{"formula": "wurtzite ZnTe", "sg": "P63mc, No. 186", "xc": "r2SCAN", "unit cell volume [Å³]": 114.3, "number of formula units Z": 2}
{"formula": "In2PBi", "sg": "R3m, No. 160", "xc": "PET-MAD-S 1.6 (machine-learned potential)", "unit cell volume (hexagonal axes) [Å³]": 757.2, "number of atoms in the cell": 24, "volume per atom [Å³]": 31.55}
{"formula": "Sr5NbV3O15", "sg": "P3m1, No. 156", "xc": "r2SCAN", "unit cell volume [Å³]": 293.3, "number of formula units Z": 1}
{"formula": "Ru3Co2Si5", "sg": "R-3m, No. 166", "xc": "r2SCAN", "unit cell volume (hexagonal axes, 30 atoms) [Å³]": 354.9, "volume per atom [Å³]": 11.83}
{"formula": "CdIr2O6", "sg": "P-31m", "xc": "r2SCAN", "unit cell volume [Å³]": 110.6, "number of formula units Z": 1}
{"formula": "Li7NbO6", "sg": "R3, No. 146", "xc": "PBE", "unit cell volume (hexagonal axes, Z = 3) [Å³]": 395.1, "volume per atom [Å³]": 9.407}
{"formula": "Ti2FeIr2PdAl2", "sg": "P-4m2", "xc": "SevenNet-l3i5 (machine-learned potential)", "unit cell volume [Å³]": 113.5, "number of atoms in the cell": 8}
{"formula": "MnAl3", "sg": "Pm-3m, No. 221", "xc": "r2SCAN", "remark": "doubtful", "unit cell volume (4 atoms) [Å³]": 59.57, "volume per atom [Å³]": 14.89}
{"formula": "C7H2BrCl2N", "sg": "P21/c, No. 14", "xc": "r2SCAN+rVV10", "unit cell volume (Z = 4) [Å³]": 785.2}
{"formula": "AlB2-type NbB2", "sg": "P6/mmm, No. 191", "xc": "WC", "unit cell volume [Å³]": 27.32, "number of atoms in the cell": 3}
{"formula": "Pb2FeNbO6", "sg": "Fm-3m, No. 225", "xc": "PBEsol", "unit cell volume (40 atoms) [Å³]": 505.4}
{"formula": "InGa4AsSb4", "sg": "R3m, No. 160", "xc": "PBE", "unit cell volume (hexagonal axes) [Å³]": 900.5, "number of formula units Z": 3}
{"formula": "NiGe2", "sg": "I4/mcm, No. 140", "xc": "r2SCAN", "unit cell volume [Å³]": 172.0, "number of formula units Z": 4, "volume per atom [Å³]": 14.33}
{"formula": "cryolite (Na3AlF6)", "xc": "revPBE+D3", "unit cell volume (Z = 2) [Å³]": 242.6}
{"formula": "Y3BiO4Br4", "sg": "P4mm", "xc": "r2SCAN", "unit cell volume [Å³]": 255.1, "number of atoms in the cell": 12, "volume per atom [Å³]": 21.26}
{"formula": "GaInN2", "sg": "P3m1, No. 156", "xc": "LDA", "unit cell volume [Å³]": 104.1, "number of formula units Z": 2}